Computed values

r²SCAN+rVV10 predicts that WMo2O7 in P21 has a volume of the conventional unit cell of 915.2 Å³ and a number of formula units Z of 8.

PBEsol gives In3AlGa2N5As in Cm a volume of the conventional unit cell of 355.8 Å³ and a number of atoms in the cell of 24.

vdW-DF2 gives MgPSe in Pmn21 a volume of the conventional unit cell of 138.1 Å³ and a number of formula units Z of 2.

PET-MAD-S 1.6 (machine-learned potential) predicts that PbSn4SeTe4 in I4mm has a volume of the conventional unit cell (20 atoms) of 644.6 Å³.